[r2SCAN with HSE06 band edges] Bi4Ge3O12 (I-43d), F on O's site, in the growth that favours it most (remark: further charges may be stable): formation energy E_f of the defect with charge +1 for a Fermi level at the top of the valence band = -1.89 eV, formation energy E_f of the defect with charge 0 for a Fermi level at the top of the valence band = 2.02 eV, formation energy E_f of the defect with charge -1 for a Fermi level at the top of the valence band = 4.36 eV